| compound | symmetry | system | functional | remark | result |
|---|---|---|---|---|---|
| monoclinic Ir<sub>6</sub>YB<sub>5</sub> | C2/m, #12 | - | DFT (r2SCAN) | metallic, and in good metals electrons carry most of the heat | B/G ratio 2.45; longitudinal speed of sound 5.14 km/s; transverse elastic wave velocity v<sub>t</sub> 2.64 km/s; average sound velocity 2.96 km/s; θ<sub>D</sub> 377 K; lower limit of lattice thermal conductivity 1.1 W/m-K |
| rhombohedral InTl<sub>2</sub>SbCl<sub>6</sub> | R3, #146 | - | r2SCAN+rVV10 | - | in-plane (ab) hole effective mass 1.4 mₑ; hole eff. mass (c direction) 1.7 mₑ |
| trigonal Al<sub>2</sub>Hg<sub>2</sub>MgBa | P-3m1, #164 | - | hybrid DFT (HSE06) | without LO-TO splitting | top zone-centre optical mode 243 cm-1 |
| orthorhombic AuLaO<sub>2</sub> | Immm, #71 | at T = 600 K | DFT (r2SCAN) | - | median mean free path Λ of thermal energy carriers 33 nm; κ-weighted median phonon speed 1.9 km/s; median τ of heat-carrying phonons 15 ps |
| monoclinic Al<sub>2</sub>Zn<sub>3</sub>Ag<sub>2</sub> | C2/m, #12 | - | DFT (r2SCAN) | - | resistivity–mean free path product along the worst axis 18.3 ×10⁻¹⁶ Ω m² |
| hexagonal Re<sub>5</sub>Pr<sub>12</sub>C<sub>15</sub> | P-62m, #189 | - | DFT (r2SCAN) | metallic, and in good metals electrons carry most of the heat | B/G ratio 1.88; longitudinal speed of sound 4.97 km/s; transverse elastic wave velocity v<sub>t</sub> 2.77 km/s; average sound velocity 3.09 km/s; θ<sub>D</sub> 351 K; lower limit of lattice thermal conductivity 0.85 W/m-K |
| trigonal HfLi<sub>2</sub>Br<sub>6</sub> | P-31c, #163 | - | r2SCAN+rVV10 | - | energy above the hull (EAH) 0.0 meV atom⁻¹; cohesive energy 3.77 eV/atom; calculated density 4.70 g/cm³; E<sub>form</sub> (SOC) -1.671 eV/atom |
| orthorhombic Co<sub>2</sub>Sc<sub>7</sub>Te<sub>2</sub> | Imm2, #44 | - | DFT (r2SCAN) | - | plasma frequency 1.18 eV; Fermi-surface rms average of v<sub>F</sub> 1.36 ×10⁵ m/s; ρλ 53.0 ×10⁻¹⁶ Ω m²; minimum plasma energy ħω_p 0.42 eV; maximum Drude plasma frequency 1.90 eV; resistivity × MFP along the best axis 21.2 ×10⁻¹⁶ Ω m² |
| CoRh<sub>2</sub> | - | (0001) thin film, approx. thickness: 13 Å, orientation: {111} (parent cubic basis), substitution: Ag for outermost Rh | DFT (LDA) | doubtful | magnetic moment per atom 0.7 μB per atom |
| HfNiRuZn | Pmmm | - | DFT (r2SCAN) | - | G 77.5 GPa; tensile modulus 204 GPa; Poisson ratio 0.32; calculated density 11.7 g/cm³; bulk modulus −V(∂P/∂V) 185 GPa; A<sub>U</sub> 0.82 |
| orthorhombic strontium orthogermanate (Sr<sub>2</sub>GeO<sub>4</sub>) | Pna2<sub>1</sub>, #33 | - | DFT (r2SCAN) | - | rms displacement of O along the a axis at 298 K 0.102 Å; √⟨u_b²⟩ of O at 298 K 0.105 Å; square root of the c-axis mean-square displacement (MSD) of O at 298 K 0.105 Å |
| orthorhombic Pd<sub>2</sub>Mg<sub>4</sub>Y<sub>5</sub> | Pbam, #55 | - | DFT (r2SCAN) | - | DOS(E<sub>F</sub>) 0.90 per eV per atom |